Simulation summary

PBEsol predicts that orthorhombic In5SbP2S3 (space group Pmm2, No. 25) has a reflectivity at 589 nm of 33.63 %, a 589 nm refractive index of 3.693, an Im(ñ) at 589 nm of 0.482, a 193 nm refractive index of 1.296 and an Im(ñ) at 193 nm of 2.094.
PBEsol gives ε1-Cu3Ge (space group Pmmn, No. 59) a reflectivity at 589 nm of 56.17 %, a 589 nm refractive index of 3.226, an Im(ñ) at 589 nm of 3.403, a 193 nm refractive index of 1.433 and an Im(ñ) at 193 nm of 2.110.
PBEsol gives Hg3ZnS3Te (space group Pm) a reflectivity at 589 nm of 29.50 %, a 589 nm refractive index of 3.253, an Im(ñ) at 589 nm of 0.606, a 193 nm refractive index of 1.991 and an Im(ñ) at 193 nm of 2.012.